DFT results

NbCu3 (space group Fm-3m, #225) | SCAN | unit cell volume 208.4 Å³ | number of atoms in the cell 16
CsRuO2 (space group Cmcm, #63) | DFT (r2SCAN) | conventional cell volume 393.6 Å³ | number of formula units Z 4
InY4Ga3 (space group P4/mmm, #123) | DFT-LDA | cell volume (8 atoms) 176.6 Å³
MnCoNiGe (space group F-43m) | DFT (PBEsol) | volume of the conventional unit cell (Z = 4) 184.3 Å³